{"formula": "Ca-In-Ga compound CaInGa3", "sg": "No. 31", "xc": "r2SCAN", "reflectivity for light of wavelength 450 nm [%]": 66, "reflectivity for light of wavelength 550 nm [%]": 69, "reflectivity for light of wavelength 633 nm [%]": 68, "reflectivity for light of wavelength 650 nm [%]": 67}
{"formula": "strontium hafnium ruthenium oxide (Sr2HfRuO6)", "sg": "No. 225", "xc": "r2SCAN", "B/G ratio": 2.06, "longitudinal acoustic velocity [km/s]": 6.54, "transverse elastic wave velocity vt [km/s]": 3.55, "vm [km/s]": 3.96, "TD [K]": 502, "κ_min [W/(m·K)]": 1.4}
{"formula": "Y-Fe-Bi compound Y5Fe2Bi", "sg": "No. 140", "xc": "r2SCAN", "elastic constant C11 [GPa]": 99.8, "elastic constant C12 [GPa]": 36.8, "elastic constant C13 [GPa]": 38.5, "elastic constant C33 [GPa]": 67.8, "elastic constant C44 [GPa]": 39.2, "elastic constant C66 [GPa]": 34.8}
{"formula": "RbTlPuF6", "sg": "P-31c", "xc": "r²SCAN+U", "E above hull [meV per atom]": 81, "mass per unit volume [g/cm3]": 5.74}
{"formula": "Lu2CAt2", "sg": "No. 164", "case": "for T = 300 K", "xc": "r²SCAN+rVV10", "κL [W/(m·K)]": 3.3, "kL (no isotope scattering) [W/(m·K)]": 3.3, "κL at 100 nm grain size [W/(m·K)]": 2.4, "lattice thermal diffusivity [mm²/s]": 2.3, "isochoric heat capacity per unit volume [MJ/(m³ K)]": 1.46, "anharmonic linewidth/frequency (heat-capacity-weighted, %)": 2.6}
{"formula": "C24H20Cl2N4", "sg": "No. 2", "xc": "r²SCAN+rVV10", "electron effective mass at 6° from the c axis [m_e]": 1.1, "electron effective mass at 8° from the b axis [m_e]": 4.7, "effective mass of electrons at an angle of 8° to the normal of the (100) plane [m_e]": 10}
{"formula": "lithium iron(III) phosphate (Li3Fe2(PO4)3)", "sg": "No. 148", "xc": "r²SCAN+U", "high-frequency edge of the phonon DOS [cm^-1]": 1274, "highest longitudinal-optic mode frequency at the Brillouin zone centre [cm^-1]": 1268, "first moment of the normalized phonon density of states [cm^-1]": 484, "equivalent Debye temperature for the first phonon frequency moment [K]": 928, "max. phononic bandgap width [cm^-1]": 276, "zero-point energy [meV per atom]": 90.0}
{"formula": "zinc manganese tin oxide (ZnMnSnO4)", "sg": "No. 74", "xc": "r²SCAN+U", "hole effective mass along the b axis [m_e]": 1.5, "hole effective mass along a [m_e]": 1.7}